DFT results

Crystal	Symmetry	Method	Result
tetragonal ordered CuS$_{0.75}$Se$_{0.25}$	P$\bar{4}$m2, No. 115	MACE-MPA-0 (machine-learned potential)	unit cell volume (8 atoms) 149.9 Å³
orthorhombic PbMnO(BO$_3$)	Pnma, No. 62	DFT-PBEsol	cell volume (Z = 4) 338.0 Å³